Computed values

GaAlTeO₆ [#102]; r²SCAN; band center of the strongest IR absorption 517 cm^-1; absolute infrared intensity of the most intense band 2040 km/mol; total infrared intensity 6958 km/mol; highest polar LO phonon frequency 824 cm^-1
Hf₂TiNi₃PdAs₄ [#6]; r²SCAN; per-atom electron population of the occupied Hf(5d) states 3.1; mean energy of the filled hafnium 5d states measured from the Fermi level -3.38 eV; per-atom electron population of the occupied Ti(3d) states 3.0; mean energy of the filled titanium 3d states measured from the Fermi level -2.37 eV; per-atom electron population of the occupied Ni(3d) states 8.9; mean energy of the filled nickel 3d states measured from the Fermi level -2.31 eV
Ni2In-type MnPtGa; r²SCAN; DOS at E_F with SOC 0.31 per eV per atom
Na3Ba3SbAs2 [P-62m]; r²SCAN; r2SCAN band gap without spin-orbit coupling 1.24 eV
K₃YAc₂O₆ [#12]; r²SCAN; volume 19 Å3/atom
Ga4Al3N3P4 [Cm], C substituting for N (next to 4 Al), 1 in 9; PBEsol+D3(BJ) (remark: doubtful: it includes the strain energy of another functional's geometry); ΔE_sub 2.4 eV
Ca8RhSn2 [C2/m]; r²SCAN; Ca 3d partial density of states at the Fermi level per eV per Ca atom 0.37; Rh 4d partial density of states at the Fermi level per eV per Rh atom 0.18; Sn 5s partial density of states at the Fermi level per eV per Sn atom 0.009; Sn 5p partial density of states at the Fermi level per eV per Sn atom 0.23
Si₂CSn [#25], external pressure of 4.5 GPa; v2-sregTM (remark: doubtful: the average over energy may be far from the value at the Fermi level itself, and can even change the other way); N(E) within ~0.2 eV of E_F 0.403 states/eV per atom
PtCu₃ [#139]; r²SCAN; volume 13 Å3/atom
Bi₂Te₃ [#42]; r2SCAN+rVV10; Bader volume averaged over Bi sites 27.1 Å3; Bader volume averaged over Te sites 41.7 Å3
YNiIn₂ [#63]; r2SCAN with the coupling to phonons; γ (r2SCAN) 4.77 mJ/(mol K²)
Sr₂ErPaBi₄ [#10]; HSE (remark: 4f levels left out); computed direct gap E_g^dir 0.43 eV
MoIr₃ contact on Ge (100); r2SCAN with HSE06 band edges (remark: this method failed its lab check); n-type Schottky barrier 0.63 eV; p-type Schottky barrier 0.02 eV
Ca₂AlVO₅ [#8]; r2SCAN+U; P_sp 39.2 μC cm⁻²; upper bound on the polarization switching barrier 112 meV atom⁻¹
Se2S [C2]; r²SCAN; powder SHG coefficient 80.7 pm/V; max. d_SHG (all polarizations parallel) 133 pm/V; Miller's ratio 0.218 pm/V
WSTe, isolated sheet, parallel-stacked bilayer, S on top of Te; LDA (remark: doubtful: the gap is so narrow that the bands may be crossed or inverted); computed direct gap E_g,dir 0.556 eV
B2 YAu [#221]; r²SCAN; reflectivity (450 nm) 30 %; reflectivity (550 nm) 38 %; reflectivity (633 nm) 48 %; reflectivity (650 nm) 52 %
PdPt₈Al₂ [#12]; r²SCAN; absolute value of eQV_zz/h at the aluminum nucleus 4.67 MHz; highest NQR transition frequency for Al 1.33 MHz
Ca₂PdO₄ [#55]; r²SCAN; r2SCAN band gap without spin-orbit coupling 1.07 eV
Cs₂Hg₂GeBr₄ [#139]; r2SCAN+rVV10 shifted to the HSE06 gap; electronic part of the relative permittivity (ε_el) 19.2; index of refraction at 589 nm 2.01; optical birefringence (λ → ∞) 4.427; birefringence at 589 nm 1.305; energy at which direct absorption first reaches 1 per micrometre 0.61 eV
AgGa [#166]; r²SCAN; zz component of the Ag electric-field-gradient tensor in its principal axis system -1.05 ×10²¹ V/m²; EFG asymmetry (Ag) 0.00; zz component of the Ga electric-field-gradient tensor in its principal axis system -4.17 ×10²¹ V/m²; EFG asymmetry (Ga) 0.00; absolute value of eQV_zz/h at the gallium nucleus 17.2 MHz; highest NQR transition frequency for Ga 8.62 MHz
Ti4C3N [Pm-3m], at 600 K; r²SCAN (remark: metallic, and in good metals electrons carry most of the heat; by r2SCAN, their part is 48 W/(m K) at 300 K; the lattice part leaves out scattering by electrons, so may be too high); lattice thermal conductivity 19 W/(m·K); isotope-pure lattice thermal conductivity (LTC) 19 W/(m·K); lattice thermal conductivity of a polycrystal with 100 nm grains 13 W/(m·K); lattice component of thermal diffusivity 5.0 mm²/s; isochoric volumetric heat capacity 3.76 MJ/(m³ K); mode-heat-capacity-weighted average anharmonic linewidth as a percentage of frequency 1.4
Fm3̄m Al (110) on P4/mmm MnPt (110), coincidence cell 3; r2SCAN+rVV10; W_sep 3.16 J m⁻²; minimum interfacial distance 2.39 Å; contact potential difference Φ(film) − Φ(substrate) -0.471 eV
C18H12Dy2O14 [P-1]; r2SCAN+rVV10; per-atom electron population of the occupied O(2p) states 4.7; band center ε_2p − E_VBM of occupied O states -3.32 eV